monoclinic RuCo₄Rh₃ (Cm) | PBEsol+DMFT | electronic heat capacity coefficient: 59.480 mJ/(mol K²)
rhombohedral Pt₈PdCa₂Sr (R3̄m) | r²SCAN | E above hull: 42 meV atom⁻¹ | cohesion energy: 5.41 eV/atom | N(E_F): 0.59 per eV per atom | Sommerfeld constant without mass enhancement: 16.7 mJ/(mol K²) | crystallographic density D_x: 13.63 g/cc | ΔH_f (incl. SOC): -0.762 eV/atom
Y3Rh4Zn (P4/mmm) | r²SCAN | E above hull: 55 meV atom⁻¹ | cohesion energy: 5.19 eV/atom | N(E_F): 0.32 per eV per atom | Sommerfeld constant without mass enhancement: 6.08 mJ/(mol K²) | crystallographic density D_x: 8.48 g/cc
orthorhombic FeTi₃C (Cmcm) | r²SCAN | E above hull: 142 meV atom⁻¹ | cohesion energy: 5.67 eV/atom | N(E_F): 0.62 per eV per atom | Sommerfeld constant without mass enhancement: 7.30 mJ/(mol K²) | crystallographic density D_x: 5.22 g/cc
tetragonal AlAu₅Ag₄ (P4/mmm) | r²SCAN | E above hull: 14 meV atom⁻¹ | cohesion energy: 3.36 eV/atom | N(E_F): 0.24 per eV per atom | Sommerfeld constant without mass enhancement: 5.7 mJ/(mol K²) | crystallographic density D_x: 14 g/cc | ΔH_f (incl. SOC): -0.138 eV/atom
rhombohedral ScYSb₂ (R3̄m) | PET-OMAD-S (machine-learned potential) | frequency of the lowest Γ-point optical mode (negative values denote imaginary frequencies): 122.5 cm^-1 | linear CTE α_avg (300 K): 11.62 10⁻⁶/K | α_⊥c(300 K): 14.64 10⁻⁶/K | linear expansion coefficient α_∥c at room temperature: 5.590 10⁻⁶/K | overall Grueneisen parameter (T = 300 K): 1.517 | C_P(T = 300 K): 97.32 J/(mol K)
Nb2WCo9 (P4/mmm) | r²SCAN | E above hull: 82 meV atom⁻¹ | cohesion energy: 5.24 eV/atom | N(E_F): 0.45 per eV per atom | Sommerfeld constant without mass enhancement: 12.8 mJ/(mol K²) | crystallographic density D_x: 10.66 g/cc | ΔH_f (incl. SOC): 0.039 eV/atom
monoclinic Fe₂Hf₂Ge₂C (C2/m) | r²SCAN | E above hull: 129 meV atom⁻¹ | cohesion energy: 5.78 eV/atom | N(E_F): 0.27 per eV per atom | Sommerfeld constant without mass enhancement: 4.34 mJ/(mol K²) | crystallographic density D_x: 10.3 g/cc | ΔH_f (incl. SOC): -0.436 eV/atom
WVSe2Te2 (P3m1) | PBEsol+DMFT | electronic heat capacity coefficient: 21.138 mJ/(mol K²)
cubic Os₆Pb₄O₁₉ (I23) | r²SCAN | E above hull: 2 meV atom⁻¹ | cohesion energy: 5.15 eV/atom | N(E_F): 0.12 per eV per atom | Sommerfeld constant without mass enhancement: 8.4 mJ/(mol K²) | crystallographic density D_x: 9.66 g/cc | ΔH_f (incl. SOC): -1.175 eV/atom
orthorhombic GaIrRuSc (Pmmm) | r²SCAN | E above hull: 15 meV atom⁻¹ | cohesion energy: 5.79 eV/atom | N(E_F): 0.38 per eV per atom | Sommerfeld constant without mass enhancement: 3.56 mJ/(mol K²) | crystallographic density D_x: 11.41 g/cc | ΔH_f (incl. SOC): -0.704 eV/atom
tetragonal InPt₇Sb₂ (I4/mmm) | r²SCAN | E above hull: 13 meV atom⁻¹ | cohesion energy: 5.10 eV/atom | N(E_F): 0.29 per eV per atom | Sommerfeld constant without mass enhancement: 6.7 mJ/(mol K²) | crystallographic density D_x: 15.85 g/cc | ΔH_f (incl. SOC): -0.330 eV/atom
ilmenite-type VCuO₃ (R3̄) | r²SCAN | isochoric heat capacity C_V at T = 50 K: 14.0 J/(mol K) | isochoric heat capacity C_V at T = 100 K: 39.5 J/(mol K) | isochoric heat capacity C_V at T = 200 K: 76.5 J/(mol K) | isochoric heat capacity C_V at T = 298 K: 96.0 J/(mol K) | isochoric heat capacity C_V at T = 600 K: 116.0 J/(mol K) | isochoric heat capacity C_V at T = 1000 K: 121.5 J/(mol K)
tetragonal PtRh₂Co (I4̄m2) | r²SCAN | E above hull: 29 meV atom⁻¹ | cohesion energy: 5.36 eV/atom | N(E_F): 0.99 per eV per atom | Sommerfeld constant without mass enhancement: 9.36 mJ/(mol K²) | crystallographic density D_x: 14 g/cc | ΔH_f (incl. SOC): -0.041 eV/atom
cubic CrCu₃Se₄ (P4̄3m) | r²SCAN | isochoric heat capacity C_V at T = 50 K: 64.0 J/(mol K) | isochoric heat capacity C_V at T = 100 K: 128.8 J/(mol K) | isochoric heat capacity C_V at T = 200 K: 175.2 J/(mol K) | isochoric heat capacity C_V at T = 298 K: 187.2 J/(mol K) | isochoric heat capacity C_V at T = 600 K: 196.8 J/(mol K) | isochoric heat capacity C_V at T = 1000 K: 198.4 J/(mol K)
orthorhombic GaPtNd (Pnma) | r²SCAN (remark: 4f levels left out) | E above hull: 0.0 meV atom⁻¹ | N(E_F): 0.54 per eV per atom | Sommerfeld constant without mass enhancement: 3.78 mJ/(mol K²) | crystallographic density D_x: 10.92 g/cc | ΔH_f (incl. SOC): -1.115 eV/atom
ScTi2N3 (Immm) | r2SCAN, harmonic, at constant volume | harmonic heat capacity at 298 K by r2SCAN: 110.4 J/(mol K)
trigonal Pb₃Cu₃Se₅Te (P3m1), on the lattice of Sn3Pb3Se5Te | PBEsol+DMFT | electronic heat capacity coefficient: 27.85 mJ/(mol K²)
monoclinic Al₃AgMg (P2₁/m) | r²SCAN | E above hull: 78 meV atom⁻¹ | cohesion energy: 3.09 eV/atom | N(E_F): 0.28 per eV per atom | Sommerfeld constant without mass enhancement: 3.30 mJ/(mol K²) | crystallographic density D_x: 3.94 g/cc
La2Rh5SnB2 (P4/mbm) | r²SCAN | E above hull: 50 meV atom⁻¹ | cohesion energy: 5.80 eV/atom | N(E_F): 0.31 per eV per atom | Sommerfeld constant without mass enhancement: 7.4 mJ/(mol K²) | crystallographic density D_x: 9.78 g/cc | ΔH_f (incl. SOC): -0.724 eV/atom
Ca2Ru3B5 (C2) | r²SCAN | E above hull: 0.0 meV atom⁻¹ | cohesion energy: 5.87 eV/atom | N(E_F): 0.24 per eV per atom | Sommerfeld constant without mass enhancement: 5.6 mJ/(mol K²) | crystallographic density D_x: 5.27 g/cc
ScAl3Ir2CoNi (Cm) | PBEsol+DMFT | electronic heat capacity coefficient: 9.560 mJ/(mol K²)
tetragonal AlPd₂Y₃ (P4/mmm) | PBEsol+DMFT | electronic heat capacity coefficient: 8.814 mJ/(mol K²)
orthorhombic AlAgP₂S₆ (Fdd2) | r²SCAN | isochoric heat capacity C_V at T = 50 K: 58 J/(mol K) | isochoric heat capacity C_V at T = 100 K: 116 J/(mol K) | isochoric heat capacity C_V at T = 200 K: 182 J/(mol K) | isochoric heat capacity C_V at T = 298 K: 211 J/(mol K) | isochoric heat capacity C_V at T = 600 K: 238 J/(mol K) | isochoric heat capacity C_V at T = 1000 K: 245 J/(mol K)
tetragonal SnTiHfO₆ (P4₂nm) | r²SCAN | phonon contribution to the entropy (T = 50 K): 9.0 J/(mol K) | phonon contribution to the entropy (T = 100 K): 36.9 J/(mol K) | phonon contribution to the entropy (T = 200 K): 104.4 J/(mol K) | phonon contribution to the entropy (T = 298 K): 164.7 J/(mol K) | phonon contribution to the entropy (T = 600 K): 297.9 J/(mol K) | phonon contribution to the entropy (T = 1000 K): 407.7 J/(mol K)
hexagonal GaNbPt₂ (P6₃/mmc) | r²SCAN | E above hull: 65 meV atom⁻¹ | cohesion energy: 5.84 eV/atom | N(E_F): 0.65 per eV per atom | Sommerfeld constant without mass enhancement: 6.12 mJ/(mol K²) | crystallographic density D_x: 14.01 g/cc | ΔH_f (incl. SOC): -0.670 eV/atom
monoclinic Ni₈P₂S (C2/m) | r²SCAN | E above hull: 86 meV atom⁻¹ | cohesion energy: 4.60 eV/atom | N(E_F): 0.55 per eV per atom | Sommerfeld constant without mass enhancement: 14.3 mJ/(mol K²) | crystallographic density D_x: 7.79 g/cc
tetragonal IrMo (P4/mmm) | PBEsol | entropy at 298.15 K: 66.48 J/(mol K)
triclinic Mo₂Cu₃O₉ (P1̄) | harmonic phonons (r2SCAN+U, with PBEsol+U's Born charges) | vibrational contribution to the entropy at T = 298 K from r2SCAN with a Hubbard U correction: 309 J/(mol K) | phonon heat capacity at 298 K in the harmonic approximation (r2SCAN+U): 263 J/(mol K) | wavenumber of the softest cell-doubling mode from r²SCAN+U (negative when imaginary): 41 cm^-1 | r2SCAN+U top-to-bottom frequency ratio of the first phonon gap (1 if gapless): 1.02 | r2SCAN+U maximum zone-center phonon frequency without the nonanalytic correction: 968 cm^-1 | imaginary soft-mode frequency from r2SCAN with a Hubbard U correction (most negative value, 0 if none): 0 cm^-1
Sc9Mo11Ge4Si12 (Pm), element: Ge | r2SCAN, harmonic | r2SCAN ratio of the top to the bottom of the first phonon gap (1 if gapless): 1.02 | zero-point energy (ZPE) calculated with r2SCAN: 46.3 meV atom⁻¹ | vibrational contribution to the entropy at 298 K using the r²SCAN functional: 857 J/(mol K) | centroid of the Ge-projected phonon DOS calculated with r2SCAN: 213 cm^-1 | Ge-sublattice mean force constant at the r2SCAN level: 214 N/m | r2SCAN rms vibrational amplitude of Ge per Cartesian direction at 0 K: 0.0354 angstrom
rhombohedral Ga₅Ni₂RhRu₂ (R3̄m), +0.5% uniaxial strain along [0001] | PBEsol+DMFT | electronic heat capacity coefficient: 10.22 mJ/(mol K²)
Mg2Fe2Ge2N (C2/m), +0.5% biaxial strain in the (010) plane | PBEsol+DMFT | electronic heat capacity coefficient: 12.131 mJ/(mol K²)